1. tetragonal garnet CaGeO₃, Ho incorporated on the Ca sublattice (Ho(Ca)), site 8c at 0 0 0, in the growth that favours it most: r2SCAN with HSE06 band edges (remark: further charges may be stable) defect formation energy at mid-gap -1.07 eV
2. Sr₃Ga₃SbSi₂O₁₄ (P321), O vacancy (V(O)), site 6g at 0.09 0.22 0.77, in the growth that favours it most: r2SCAN with HSE06 band edges (remark: further charges may be stable; From another starting structure this defect rearranged the whole cell, so a lower form exists, its energies are upper limits, and its levels may be wrong) defect formation energy at mid-gap 1.57 eV
3. Na₃Cd₂AsO₆ (C2/m), F incorporated on the O sublattice (F(O)), site 8j at 0.21 0.36 0.71, in the growth that favours it most: r2SCAN with HSE06 band edges (remark: further charges may be stable) defect formation energy at mid-gap -0.36 eV
4. K2Cd(SeO3)2 (R-3m), N on O's site, in the growth that favours it most: r2SCAN with HSE06 band edges defect formation energy at mid-gap 3.64 eV
5. Pb₆B₁₀O₂₁ (P1̄), Be incorporated on the B sublattice (Be(B)), site 2i at 0.44 0.57 0.8, in the growth that favours it most: r2SCAN with HSE06 band edges (remark: further charges may be stable) defect formation energy at mid-gap 0.04 eV
6. YCuSe₂ (C2/m), As incorporated on the Se sublattice (As(Se)), site 4i at 0.38 0 0.71, in the growth that favours it most: r2SCAN with HSE06 band edges defect formation energy at mid-gap 1.07 eV
7. BiB₂O₄F (P3₂), S incorporated on the F sublattice (S(F)), in the growth that favours it most: r2SCAN with HSE06 band edges defect formation energy at mid-gap 2.06 eV
8. Mg₂ZnP₂ (P3m1), Co incorporated on the Mg sublattice (Co(Mg)), site 1a at 0 0 0, in the growth that favours it most: r2SCAN with HSE06 band edges (remark: further charges may be stable) defect formation energy at mid-gap 1.07 eV
9. Y6TeO12 (R-3), Dy on Y's site, in the growth that favours it most: r2SCAN with HSE06 band edges (remark: further charges may be stable) defect formation energy at mid-gap 0.07 eV
10. luzonite-type In₀.₇₅Ga₀.₂₅As (P4̄3m), As-on-Ga antisite defect (As(Ga)), in the growth that favours it most: r2SCAN+rVV10 with HSE06 band edges defect formation energy at mid-gap 1.15 eV
11. Sr₃Mg₂Cu₂As₄ (P3̄m1), Cu vacancy (V(Cu)), in the growth that favours it most: r2SCAN with HSE06 band edges defect formation energy at mid-gap -0.33 eV
12. BiSnSbO₆ (P3̄1c), Sb vacancy (V(Sb)), in the growth that favours it most: r2SCAN with HSE06 band edges defect formation energy at mid-gap 5.25 eV
13. CsLiHgTe₂ (I4̄m2), Hg vacancy (V(Hg)), in the growth that favours it most: r2SCAN+rVV10 with HSE06 band edges (remark: further charges may be stable) defect formation energy at mid-gap 1.07 eV
14. Cu₂In₂SeS₃ (C2), N incorporated on the Se sublattice (N(Se)), in the growth that favours it most: r2SCAN with HSE06 band edges defect formation energy at mid-gap 2.77 eV
15. CaAl4S7 (Pmn21), F on S's site, site 4b at 0.12 0.31 0.31, in the growth that favours it most: r2SCAN with HSE06 band edges defect formation energy at mid-gap 0.63 eV
16. In₆MoO₁₂ (R3̄), In-on-Mo antisite defect (In(Mo)), in the growth that favours it most: r2SCAN with HSE06 band edges defect formation energy at mid-gap 2.74 eV
17. SrTiO3 (Imma), N on O's site, site 8g at 0.25 0.51 0.25, in the growth that favours it most: r2SCAN with HSE06 band edges (remark: further charges may be stable; By its imaginary polar vibration the perfect crystal would distort at 0 K, and these numbers are for the undistorted form) defect formation energy at mid-gap 1.85 eV
18. NdEr₃S₆ (P2₁/m), Nd-on-Er antisite defect (Nd(Er)), site 2e at 0.68 0.25 0.0, in the growth that favours it most: r2SCAN with HSE06 band edges defect formation energy at mid-gap -0.02 eV
19. Y₃Cu₃Sb₄ (I4̄3d), Sn incorporated on the Sb sublattice (Sn(Sb)), in the growth that favours it most: r2SCAN with HSE06 band edges defect formation energy at mid-gap 0.89 eV
20. Cd₅OS₄ (I4̄m2), Cd vacancy (V(Cd)), site 4e at 0 0 0.22, in the growth that favours it most: r2SCAN with HSE06 band edges (remark: further charges may be stable) defect formation energy at mid-gap 2.56 eV
21. Zn₂SnSe₄ (I4̄), Al incorporated on the Zn sublattice (Al(Zn)), site 2c at 0 0.5 0.25, in the growth that favours it most: r2SCAN+rVV10 with HSE06 band edges defect formation energy at mid-gap 0.08 eV
22. Y3CuGeS7 (P63), Zr on Y's site, in the growth that favours it most: r2SCAN with HSE06 band edges defect formation energy at mid-gap 0.76 eV
23. monoclinic ZrO2 (P21/c), interstitial Ru, in the growth that favours it most: r2SCAN with HSE06 band edges (remark: further charges may be stable) defect formation energy at mid-gap 3.65 eV
24. scheelite-type KTcO₄, Mo incorporated on the Tc sublattice (Mo(Tc)), in the growth that favours it most: r2SCAN with HSE06 band edges (remark: further charges may be stable) defect formation energy at mid-gap 1.54 eV
25. Ba₂BiInS₅ (Cmc2₁), Bi-on-Ba antisite defect (Bi(Ba)), site 4a at 0 0.11 0, in the growth that favours it most: r2SCAN+rVV10 with HSE06 band edges defect formation energy at mid-gap 0.30 eV
26. Zn₃Se₂S (Cc), Se-on-S antisite defect (Se(S)), in the growth that favours it most: r2SCAN with HSE06 band edges defect formation energy at mid-gap -0.03 eV
27. Cu₂HgSiTe₂Se₂ (C2), Hg vacancy (V(Hg)), in the growth that favours it most: r2SCAN+rVV10 with HSE06 band edges (remark: further charges may be stable) defect formation energy at mid-gap 0.63 eV
28. Ag₂InGaO₄ (P3̄m1), F incorporated on the O sublattice (F(O)), site 2d at 1/3 2/3 0.42, in equilibrium with the phases into which the crystal would decompose: r2SCAN with HSE06 band edges defect formation energy at mid-gap 0.63 eV
29. wurtzite InSb, Zn incorporated on the In sublattice (Zn(In)), in the growth that favours it most: r2SCAN+rVV10 with HSE06 band edges defect formation energy at mid-gap 0.13 eV
30. Sr₃Sc₂O₆ (I4/mmm), Li incorporated on the Sr sublattice (Li(Sr)), site 4e at 0 0 0.18, in the growth that favours it most: r2SCAN with HSE06 band edges (remark: further charges may be stable) defect formation energy at mid-gap 0.55 eV
31. rocksalt LaP (Fm3̄m), O incorporated on the P sublattice (O(P)), in the growth that favours it most: r2SCAN+rVV10 with HSE06 band edges defect formation energy at mid-gap 0.02 eV
32. SrY₂Si₃O₁₀ (P1̄), Sr vacancy (V(Sr)), in the growth that favours it most: r2SCAN with HSE06 band edges defect formation energy at mid-gap 0.61 eV